Computed values

AgPtCa6 (Amm2); r²SCAN; absorptive part of the interband relative permittivity at 0.5 eV: 73; absorptive part of the interband relative permittivity at 0.75 eV: 49; absorptive part of the interband relative permittivity at 1 eV: 29; absorptive part of the interband relative permittivity at 1.25 eV: 16; absorptive part of the interband relative permittivity at 1.5 eV: 11; absorptive part of the interband relative permittivity at 2 eV: 6.1
Al2IrRh (Fm-3m); r²SCAN; formation energy from the elements: -1.11 eV atom⁻¹
lithium strontium hexafluoroaluminate (LiSrAlF6) (P-31c); r²SCAN; C11: 106 GPa; C12: 40.5 GPa; C13: 48.8 GPa; C33: 105 GPa; C44: 45.8 GPa; C15: 20.8 GPa
Hg2GeSiP4 (I-4), (001) surface, ending in half a plane of P over HgSi and, on the other side, ending in half a plane of P over HgGe; r²SCAN; average surface energy: 0.81 J/m^2; mean tensile surface stress averaged over in-plane directions: 1.2 N/m
ZnCa2Ge2O7 (P-42_1m), (110) slab, top layer GeO, then 2 O and, on the other side, top layer Ca, then 2 O; r²SCAN; average surface energy: 1.04 J/m^2; height of occupied surface states above the valence-band maximum (VBM): 0.50 eV; lowest empty surface level below the bottom of the conduction band: 0.43 eV; mean tensile surface stress averaged over in-plane directions: -0.7 N/m
NiNb7Zr (Imm2); HSE06; average volume per atom: 17.6 Å^3/atom
BiIn2Pd9 (P4/mmm); r²SCAN; colour parameter L*: 84; CIELAB a*: 0.00; b* coordinate in CIELAB colour space: 2; colour coordinate C* (CIELAB): 2
ZnCuHf (P31m), zinc-site indium, 1 in 9; r²SCAN; energy of substitution: 0.10 eV